Simulation summary

## GdZnAlGe2 in P3m1
r2SCAN meta-GGA results
unit cell volume (5 atoms): 103.6 Å³